Formula, Space group, Theory, Remark, Result
lithium platinate (Li2PtO3), C2/m, r²SCAN, -, volume of the conventional unit cell 222.5 Å³; number of formula units Z 4; volume per atom 9.270 Å³
Ba3(AsO4)As, R3m, r2SCAN+rVV10, -, "volume of the conventional unit cell (hexagonal axes, Z = 3) 584.3 Å³"
zircon-type lutetium vanadate, -, HSE06, -, volume of the conventional unit cell 307.4 Å³; number of atoms in the cell 24; volume per atom 12.81 Å³
HfNbCSe, P-6m2, r²SCAN, -, volume of the conventional unit cell 122.0 Å³; number of atoms in the cell 8
HfSn4S4Se6, P3m1, HSE06+D3, -, volume of the conventional unit cell (Z = 1) 377.4 Å³
InGaAl2P4, Amm2, PBEsol, -, volume of the conventional unit cell 344.4 Å³; number of formula units Z 2; volume per atom 21.53 Å³
digold sulfide (Au2S), Pn-3m, PBE, doubtful, volume of the conventional unit cell 150.9 Å³; number of atoms in the cell 6; volume per atom 25.14 Å³
NbTaCs2O6, Fm-3m, MACE-MPA-0 (machine-learned potential), -, volume of the conventional unit cell 577.6 Å³; number of formula units Z 4